Simulation summary

| Compound | Symmetry | Case | Theory | Longest Hg bond length in the first coordination shell [angstrom] | Strain along the (001) plane normal [%] |
|---|---|---|---|---|---|
| SrMg2Hg6 | Immm | biaxial ε_∥ = +3.6%, (001) plane | DFT (r2SCAN) | 4.012 | -2.886 |